First-principles data

orthorhombic Zn3MgNa2K2P4 in Fmm2, +2% uniaxial strain along [100] by DD-RSH-CAM → computed energy gap 1.79 eV